Computed values

CdGaBiTe (R3m) by PET-OMAD-S (machine-learned potential) => unit cell volume (hexagonal axes) 394.4 Å³, number of atoms in the cell 12, volume per atom 32.87 Å³
LiMn₂ZnN (#123) by r2SCAN => cell volume 61.25 Å³, number of formula units Z 1
ZnSnP₁₄ (#62) by PBEsol => unit-cell volume 1233 Å³, number of atoms in the cell 64
Rb₂TiSe₃ (#63) by HSEsol => unit cell volume (24 atoms) 750.7 Å³
Sn2GeSiO8 (Pm) by SevenNet-0+D3(BJ) (machine-learned potential) => cell volume V 126.3 Å³, number of atoms in the cell 12, volume per atom 10.53 Å³
Cs4Pa3PuS12 (Im-3m) by r²SCAN+rVV10 => conventional cell volume 1158 Å³, number of atoms in the cell 40
Na₂CuRhF₈ (#2) by r2SCAN => volume of the unit cell (12 atoms) 158.5 Å³, volume per atom 13.21 Å³
MoSSe (Pmmn) by rVV10 => cell volume (Z = 4) 240.1 Å³